compound; symmetry; case; theory; remark; result
NiSe₂; P3̄m1; -; rSCAN; -; "density of states within about 0.2 eV of the Fermi level 0.439 states/eV per atom; mean Fermi velocity 4.978 10⁵ m/s"
CaTi2Pt2; I4/mmm; -; PBEsol; -; "density of states within about 0.2 eV of the Fermi level 0.616 states/eV per atom; shear modulus (Hill average) 42.71 GPa; Young's modulus (Hill average) 115.0 GPa; elastic constant C11 191.7 GPa; elastic constant C12 82.93 GPa; elastic constant C13 99.98 GPa"
WNi3Zn2; P4/mmm; -; r2SCAN+rVV10; -; density of states within about 0.2 eV of the Fermi level 0.509 states/eV per atom
NbIrCo; P63/mmc; -; LDA (VWN); -; density of states within about 0.2 eV of the Fermi level 0.793 states/eV per atom
ZnPd₂In; P4/mmm; -; HSE06; -; "density of states within about 0.2 eV of the Fermi level 0.287 states/eV per atom; mean Fermi velocity 10.10 10⁵ m/s; energy relative to the Fm-3m structure 16.10 meV/atom"
Mo₂Ni; I4/mcm; with the lattice vectors of Nb₂Ni; LDA; -; density of states within about 0.2 eV of the Fermi level 1.158 states/eV per atom
NiPt₆In; P4/mmm; (100) in-plane biaxial strain of +2%; WC; -; density of states within about 0.2 eV of the Fermi level 1.336 states/eV per atom
Au₄AgGa; Cmmm; -; BLYP; -; density of states within about 0.2 eV of the Fermi level 0.322 states/eV per atom
HfAuCuIn; F-43m; -; HSE06; -; "density of states within about 0.2 eV of the Fermi level 0.285 states/eV per atom; mean Fermi velocity 8.369 10⁵ m/s"
TiZr7; Immm; -; r2SCAN; -; density of states within about 0.2 eV of the Fermi level 1.036 states/eV per atom
CrV₂MoO₆; R3; (0001) in-plane biaxial strain of -1.6%; MS0; doubtful; "density of states within about 0.2 eV of the Fermi level 0.508 states/eV per atom; spin polarisation near the Fermi level 24.52 %; largest spin moment on one atom 2.561 μB"
Ga₄NP₂Sb; P4̄m2; -; PBEsol; -; "density of states within about 0.2 eV of the Fermi level 0.123 states/eV per atom; shear modulus (Hill average) 38.36 GPa; Young's modulus (Hill average) 100.2 GPa; elastic constant C11 131.1 GPa; elastic constant C12 69.06 GPa; elastic constant C13 65.83 GPa"